DFT results

ordered SrSn0.25Si0.5Ge0.25O3 [P1] by DFT (r2SCAN) → mean Sn–neighbor distance (4 nearest neighbors) 1.982 Å